| compound | space group | method | density of states at the Fermi level [per eV per atom] |
|---|---|---|---|
| CrFeNi3 | C2/m | DFT-r2SCAN | 0.84 |
| Ba2UCd2As4 | C2/m | r2SCAN+rVV10 | 0.21 |
| Sc4NiIr3 | I4/mmm | DFT-r2SCAN | 0.40 |
| Sr2MnRh3Sb4 | P-4m2 | DFT-r2SCAN | 0.52 |
| Ca3Pd2Zn2 | Pbcm | DFT-r2SCAN | 0.47 |
| Ca2Ru2Ge2C | C2/m | DFT-r2SCAN | 0.34 |
| Y5AlTe4 | I4/m | r2SCAN+rVV10 | 0.36 |
| CoRuZnGa | I-4m2 | DFT-r2SCAN | 0.40 |
| Sc4In5Ga2 | P2/m | DFT-r2SCAN | 0.51 |
| V5Mo5Cr2 | C2/m | DFT-r2SCAN | 0.64 |
| Mg14NbSb | Amm2 | DFT-r2SCAN | 0.40 |
| Sr2CaAuN | P4/mmm | r2SCAN+rVV10 | 0.49 |